Task: estimate the r2SCAN result for Rb2BeCo2O4 (space group P42/nnm).
Answer: unit-cell volume (18 atoms) 268.7 Å³

Task: estimate the r2SCANh result for HfZrO (space group Cmmm, #65).
Answer: cell volume V (12 atoms) 188.0 Å³

Q: What does r2SCAN give for FeRu4Si5 (space group R-3m, #166)?
A: The unit cell volume (hexagonal axes) is 360.0 Å³ and the number of atoms in the cell is 30.

Q: What does HSE06+D3(BJ) give for Ba4AgAs (space group P2/m, #10)?
A: The unit-cell volume is 289.6 Å³ and the number of atoms in the cell is 6.

Task: estimate the r2SCAN result for kyanite (Al2SiO5).
Answer: unit-cell volume (32 atoms) 293.1 Å³ and volume per atom 9.160 Å³

Task: estimate the r2SCAN result for cubic lanthanum aluminium oxide.
Answer: unit cell volume (Z = 1) 54.31 Å³

Task: estimate the PBE result for ZnO (space group Pnma).
Answer: conventional cell volume 112.9 Å³ and number of atoms in the cell 8

Task: estimate the MACE-MPA-0 (machine-learned potential) result for Mg2Hg2Zn3CdS8 (space group Pm).
Answer: volume of the unit cell 373.6 Å³, number of formula units Z 1 and volume per atom 23.35 Å³

Q: What does r2SCAN give for LiCu2F6 (space group P321, #150) (remark: doubtful: two programs disagree under PBEsol)?
A: The conventional cell volume (Z = 1) is 93.01 Å³.

Q: What does PET-OMAD-S (machine-learned potential) give for titanium (space group P6/mmm, #191)?
A: The volume of the conventional unit cell is 49.36 Å³ and the number of atoms in the cell is 3.

Task: estimate the r2SCAN result for Cd2YBiO6 (space group R3).
Answer: volume of the conventional unit cell (hexagonal axes) 417.2 Å³, number of formula units Z 3 and volume per atom 13.91 Å³

Task: estimate the PBE result for titanium(II) bromide (space group Fm-3m, #225).
Answer: conventional cell volume (12 atoms) 296.2 Å³

Task: estimate the PET-OMat-S (machine-learned potential) result for WAlO4 (space group Cmmm) (remark: doubtful: it relaxed to a cell whose proportions differ from the given one's by over 8%).
Answer: unit cell volume 126.7 Å³ and number of atoms in the cell 12

Task: estimate the LDA result for 2H-tungsten(IV) selenide.
Answer: conventional cell volume (Z = 2) 117.8 Å³ and volume per atom 19.63 Å³

Q: What does r2SCAN give for V6AlSb (space group Amm2, #38)?
A: The cell volume V (16 atoms) is 231.0 Å³.

Task: estimate the optB88-vdW result for FeIr3 (space group Pm-3m, #221) (remark: not the ground state).
Answer: volume of the unit cell (4 atoms) 56.33 Å³ and volume per atom 14.08 Å³

Task: estimate the PBEsol result for LaAlSe2 (space group Pmn21).
Answer: volume of the unit cell (Z = 2) 187.1 Å³

Q: What does PET-OMat-S (machine-learned potential) give for Co3AgPt2Sb6 (space group R-3, #148)?
A: The unit-cell volume (hexagonal axes) is 694.9 Å³ and the number of formula units Z is 3.

Task: estimate the PET-OMat-S (machine-learned potential) result for zinc metagermanate ilmenite.
Answer: cell volume (hexagonal axes, Z = 6) 310.2 Å³

Q: What does r2SCAN give for PbCdS2 (space group P4/mmm, #123)?
A: The volume of the unit cell is 94.20 Å³ and the number of formula units Z is 1.

Task: estimate the r2SCAN+D3(BJ) result for Tl2Ga2Se3Te (space group R3m, #160).
Answer: unit-cell volume (hexagonal axes) 697.5 Å³ and number of formula units Z 3

Task: estimate the SevenNet-0 (machine-learned potential) result for BAlN2 (space group P3m1).
Answer: unit-cell volume 33.00 Å³ and number of formula units Z 1

Q: What does r2SCAN give for Sc2Zr3PbB8Bi (space group P3m1)?
A: The conventional cell volume is 204.1 Å³ and the number of atoms in the cell is 15.

Task: estimate the PBE+D3 result for 1T-TiSe2 (space group P-3m1).
Answer: unit cell volume (Z = 1) 61.62 Å³